{"formula": "CaAgI5Br", "sg": "#1", "case": "using the SrAgI5Br cell parameters", "xc": "MS-PBEl", "remark": "doubtful: the average over energy may be far from the value at the Fermi level itself, and can even change the other way", "density of states N(E) averaged over approximately EF ± 0.2 eV [states/eV per atom]": 0.594}
{"formula": "Au3Pt4Si", "sg": "#123", "case": "at 9 GPa", "xc": "vdW-DF-cx", "density of states N(E) averaged over approximately EF ± 0.2 eV [states/eV per atom]": 0.476}